r²SCAN gives CrTiC (P-62m) a shear modulus G of 190 GPa, a Young's modulus of 457 GPa, a transverse contraction ratio of 0.20, a ρ_calc of 6.09 g/cc, a hydrostatic bulk modulus of 254 GPa and an elastic anisotropy (universal index) of 0.01.

r2SCAN+rVV10 predicts that BaSrSn2Se4 (P2/m) has a shear modulus G of 26.0 GPa, a Young's modulus of 66.1 GPa, a transverse contraction ratio of 0.27, a ρ_calc of 5.32 g/cc, a hydrostatic bulk modulus of 48.5 GPa and an elastic anisotropy (universal index) of 1.9.